First-principles data

At the DFT (r2SCAN) level, Dy3Ag4Sn4 in Immm shows a n(Sn 5p) per atom summed over filled states of 3.2 and a normalized first moment of the occupied Sn 5p projected density of states about EF of -2.72 eV.

At the hybrid DFT (HSE06) level, Ce3Pm2HoN6 in C2/m (remark: 4f levels left out) shows a calculated energy gap of 0.00 eV.

At the MACE-MPA-0 (machine-learned potential) level, Zr6C2O in P-31m shows a frequency of the lowest Γ-point optical mode (negative values denote imaginary frequencies) of 130.8 cm⁻¹.

At the r2SCAN+rVV10 level, LiTlPuCl6 in P-31c shows a Nv at 300 K of 1.3e+20 cm^-3, a splitting between the top valence band and the next same-spin band of 0.01 eV and a separation of the valence-band edges of the two spin channels of 0.01 eV.

At the DFT (r2SCAN) level, a dilute As solute in NbCrGe in P-62m (remark: it replaces Ge; with a chemical potential of -0.04 eV for the replaced atom) shows a solution enthalpy referenced to the pure solute element of -0.52 eV.

According to DFT (r2SCAN), CaB2C6 in Fmm2 (evaluated at temperature T = 300 K) has a cutoff frequency for 50% of the phonon heat transport of 455 cm⁻¹ and a cutoff frequency for 90% of the phonon heat transport of 796 cm⁻¹.

According to optPBE-vdW, Ru2Co4Ag in R3m has a density of states within about 0.2 eV of the Fermi energy of 1.351 states/eV per atom, a spin polarization near the Fermi level of -24.85 % and a largest on-site spin moment of 1.646 μB.

According to hybrid DFT (HSE06), TaZn3 in P-6m2 has a calculated energy gap of 0.00 eV.

At the PBEsol+DMFT at 600 K with J = 0.72 eV and a fixed double counting level, LuCrCoSi2 in P4/nmm (j: 0.72, double counting: fixed, bands: pbesol, kelvin: 600) shows a minimum of the magnetic-ion character at the VBM and at the CBM (DMFT, 0 if gapless or if the gap is set by a wide band) of 0.00 %.

According to DFT (PBEsol), Mg2Sc2Ir4B in I4/mmm has an average volume per atom of 14.9 Å^3/atom.

At the r2SCAN+rVV10 level, a film of orthorhombic ZrPtGe(001) on cubic CaO(100), coincidence cell 2 (remark: this method failed a lab check: work of separation) shows an interfacial work of separation of 1.33 J m-2.

At the DFT (r2SCAN) level, SrAu4Sb in F-43m shows an EFG tensor eigenvalue Vzz for Sr of 0.00 ×10²¹ V/m² and an EFG tensor eigenvalue Vzz for Sb of 0.00 ×10²¹ V/m².

According to DFT (PBEsol), AgAlSiSe4 in I-4 has a formation energy per atom of -0.51 eV atom⁻¹.

According to DFT (r2SCAN), Pd12CuIn3 in P4/mmm has an unscreened Drude plasma frequency ħω_p of 3.98 eV, a smallest principal Drude plasma energy ħω_p of 3.58 eV, a negative of the ratio of the real to the imaginary part of the permittivity at 633 nm of 0.42, a solar absorptance αs (opaque) of 33 %, a luminous transmittance T_lum for a 10 nm thin film of 24 % and a width of the hyperbolic frequency range of 0.00 eV.

According to DFT (r2SCAN), CsCuBe2F8 in R-3 has a magnetic moment of 0.17 μ_B/atom.

According to hybrid DFT (HSE06), an Al4GeO8(71-1) slab in C2/m (outermost layer Al4GeO8, subsurface Al4GeO8, from the bulk band edges) has a surface ionization potential (IP) of 9.39 eV.

At the r2SCAN with HSE06 band edges level, an Al-on-Ti substitution (AlTi) in Ba2HfTiO6 in P4mm shows a zero-phonon line for electron capture in charge state 0 of 3.13 eV, a Franck–Condon relaxation energy on electron trapping by the 0 charge state of 1.13 eV, an average vibrational quantum for electron capture by a centre of charge 0 of 51 meV, a lower bound on the electron–phonon coupling strength (Huang–Rhys S) for electron capture at defect charge 0 of 21.9, a classical barrier for nonradiative electron capture in the 0 charge state of 0.89 eV and a PL peak position for radiative electron capture by the 0 charge state of 2.00 eV.

According to DFT (r2SCAN), Sc2InAl in Cmmm has an Im ε_inter at ħω = 3 eV of 15 and an Im ε_inter at ħω = 5 eV of 11.

At the DFT (r2SCAN) level, CuRhS2 in R3m shows a bulk modulus B0 of 120 GPa.

At the r2SCAN+SOC level, C16H16N6 in P21/c shows a r²SCAN energy gap with spin-orbit interaction of 0.89 eV.

At the r2SCAN+rVV10 level, SbPO4 in P21/m shows a mass per unit volume of 4.46 g/cm3, an E_compound − E_competing phases of -73 meV/atom and an atomization energy per atom of 5.02 eV atom⁻¹. Experiment gives it a density of 4.45 g/cm³ (X-ray density).

At the hybrid DFT (HSE06) level, CsNaLiAs in R3m shows a calculated minimum direct band gap of 0.604 eV.

At the DFT (r2SCAN) level, Cr4Fe in C2/m (remark: metallic, and in good metals electrons carry most of the heat) shows a K/G of 1.10, a longitudinal acoustic velocity of 6.37 km/s, a S-wave velocity VS of 4.09 km/s, an average sound velocity of 4.49 km/s, a ΘD of 577 K and a minimum lattice contribution to the thermal conductivity of 1.5 W/mK.

According to DFT (r2SCAN), Ta3Cr8Al in P3m1 has an average atomic basin volume of tantalum from Bader analysis of 15.4 Å^3, an average atomic basin volume of chromium from Bader analysis of 13.1 Å^3 and an average atomic basin volume of aluminum from Bader analysis of 10.0 Å^3.